Computed values

DFT (r2SCAN) run on Pt4In7Sn [P-43m] finished: cell volume (Z = 1) = 264.3 Å³, volume per atom = 22.02 Å³
DFT (r2SCAN) run on Ni5Ga6 [P4/mmm] finished: volume of the unit cell (Z = 1) = 139.7 Å³
DFT (PBEsol) run on ZrSn2PtTe8 [C2/m] finished: cell volume = 727.2 Å³, number of atoms in the cell = 24
PET-OMAD-S (machine-learned potential) run on Ca2Au10AlGa [P-4m2] finished: cell volume V = 257.9 Å³, number of atoms in the cell = 14
MACE-MPA-0 (machine-learned potential) run on Ba2H3NSe6 [P-62m] finished: cell volume (12 atoms) = 302.7 Å³, volume per atom = 25.22 Å³
r2SCAN+D3 run on gahnite (ZnAl2O4) finished: unit cell volume = 522.5 Å³, number of formula units Z = 8
DFT (r2SCAN) run on CaGa8 [I4/mmm] finished: unit cell volume (Z = 2) = 344.3 Å³
PET-OMat-S (machine-learned potential) run on ScRuCoP2 [I-4m2] finished: unit cell volume = 138.5 Å³, number of atoms in the cell = 10
DFT (r2SCAN) run on CsMgPO4 [Pnma] finished: conventional cell volume = 479.9 Å³, number of formula units Z = 4
MACE-MPA-0+D3(BJ) (machine-learned potential) run on rutile ZnF2 [P42/mnm] finished: unit cell volume (Z = 2) = 72.29 Å³
PET-MAD-S 1.6 (machine-learned potential) run on Zn2GaAl3O8 [R-3m] finished: unit cell volume (hexagonal axes) = 405.2 Å³, number of atoms in the cell = 42
DFT-LDA run on Zr2TiSSe5 [Cm] finished: volume of the unit cell = 397.9 Å³, number of formula units Z = 2